Hf6AuSb2 (space group P-62m) by DFT (r2SCAN) -> density of states at the Fermi energy including spin-orbit interaction 0.54 per eV per atom
Dy2Au2Sn (space group P42/mnm) by DFT (r2SCAN) -> density of states at the Fermi energy including spin-orbit interaction 0.33 per eV per atom
MgAg14Sn (space group P4/mmm) by DFT (r2SCAN) -> density of states at the Fermi energy including spin-orbit interaction 0.24 per eV per atom
Zr4Bi3 (space group I-43d) by DFT (r2SCAN) -> density of states at the Fermi energy including spin-orbit interaction 0.84 per eV per atom
LaNi2SbN (space group Cmcm) by DFT (r2SCAN) -> density of states at the Fermi energy including spin-orbit interaction 0.68 per eV per atom
Y2IrGa3 (space group P63/mmc) by DFT (r2SCAN) -> density of states at the Fermi energy including spin-orbit interaction 0.24 per eV per atom
V4CrPt5 (space group P4/mmm) by DFT (r2SCAN) -> density of states at the Fermi energy including spin-orbit interaction 0.61 per eV per atom, spin-orbit-corrected cohesive energy E_coh 5.37 eV/atom
HfPd2Al5 (space group I4/mmm) by DFT (r2SCAN) -> density of states at the Fermi energy including spin-orbit interaction 0.19 per eV per atom
Y3Rh2IrSn3 (space group P-62m) by DFT (r2SCAN) -> density of states at the Fermi energy including spin-orbit interaction 0.88 per eV per atom
CaAu8 (space group I4/mmm) by DFT (r2SCAN) -> density of states at the Fermi energy including spin-orbit interaction 0.34 per eV per atom
Hf2Ni2Rh4B (space group I4/mmm) by DFT (r2SCAN) -> density of states at the Fermi energy including spin-orbit interaction 0.54 per eV per atom, spin-orbit-corrected cohesive energy E_coh 6.19 eV/atom
CsRb2Te2 (space group Cmcm) by r²SCAN+rVV10 -> density of states at the Fermi energy including spin-orbit interaction 0.07 per eV per atom
NiAuBi3 (space group C2/m) by DFT (r2SCAN) -> density of states at the Fermi energy including spin-orbit interaction 0.39 per eV per atom
MnGe2Te4 (space group R-3m) by r²SCAN+rVV10 -> density of states at the Fermi energy including spin-orbit interaction 0.30 per eV per atom
Y3PtIn3Sn2 (space group P-62m) by DFT (r2SCAN) -> density of states at the Fermi energy including spin-orbit interaction 0.49 per eV per atom
BaAuAl2Ge (space group I4mm) by DFT (r2SCAN) -> density of states at the Fermi energy including spin-orbit interaction 0.27 per eV per atom
PdAu (space group C2/m) by DFT (r2SCAN) -> density of states at the Fermi energy including spin-orbit interaction 0.56 per eV per atom
PdInBi (space group Cmcm) by r²SCAN+rVV10 -> density of states at the Fermi energy including spin-orbit interaction 0.39 per eV per atom
Ga13Sn3 (space group Amm2) by DFT (r2SCAN) -> density of states at the Fermi energy including spin-orbit interaction 0.39 per eV per atom
V3WAl2C2 (space group P3m1) by DFT (r2SCAN) -> density of states at the Fermi energy including spin-orbit interaction 0.52 per eV per atom, spin-orbit-corrected cohesive energy E_coh 5.94 eV/atom
Sc4Rh2Pt (space group R-3m) by DFT (r2SCAN) -> density of states at the Fermi energy including spin-orbit interaction 0.54 per eV per atom, spin-orbit-corrected cohesive energy E_coh 5.51 eV/atom
Sr5Pa3O12 (space group P-62m) by DFT (r2SCAN) -> density of states at the Fermi energy including spin-orbit interaction 0.35 per eV per atom
Pd4SnB (space group Cmc21) by DFT (r2SCAN) -> density of states at the Fermi energy including spin-orbit interaction 0.36 per eV per atom
Ba2RhCu3Sb4 (space group P-4m2) by DFT (r2SCAN) -> density of states at the Fermi energy including spin-orbit interaction 0.36 per eV per atom
Ag2ICl6 (space group C2/c) by r²SCAN+rVV10 -> density of states at the Fermi energy including spin-orbit interaction 0.36 per eV per atom
ScRu4Sn3 (space group I4/mmm) by DFT (r2SCAN) -> density of states at the Fermi energy including spin-orbit interaction 0.18 per eV per atom
Na2Po5 (space group C2/m) by r²SCAN+rVV10 -> density of states at the Fermi energy including spin-orbit interaction 0.49 per eV per atom
Cs4AgSb2Cl12 (space group R-3m) by r²SCAN+rVV10 -> density of states at the Fermi energy including spin-orbit interaction 0.24 per eV per atom
Li2UHf2Se6 (space group C2/m) by DFT (r2SCAN) -> density of states at the Fermi energy including spin-orbit interaction 0.31 per eV per atom
BaIrAl3 (space group Pm-3m) by DFT (r2SCAN) -> density of states at the Fermi energy including spin-orbit interaction 0.18 per eV per atom
TiSb3S8 (space group R-3m) by r²SCAN+rVV10 -> density of states at the Fermi energy including spin-orbit interaction 0.25 per eV per atom
MoRhPdPt (space group P4mm) by DFT (r2SCAN) -> density of states at the Fermi energy including spin-orbit interaction 0.76 per eV per atom